Computed values

According to DFT-PBE, SrAl4 in I4/mmm, no. 139 has a mean density of states in a window of roughly ±0.2 eV centred on EF of 0.252 states/eV per atom.